Calculated properties

| Crystal | Symmetry | Functional | EBP − E_VBM [eV] |
|---|---|---|---|
| As1 B2 P1 | I-42d | an estimate of the branch point (r²SCAN+rVV10) | 0.03 |